Simulation summary

NaAu4Zn2 in I4/mmm / PBEsol, harmonic, at constant volume / harmonic heat capacity at 298 K by PBEsol 169.4 J/(mol K)
wurtzite BeO in P63mc / PBEsol, quasi-harmonic to first order, at constant pressure / heat capacity at constant pressure at 300 K by PBEsol 26.4 J/(mol K); vs experiment: heat capacity 26.18 J/(mol K) (ceramic)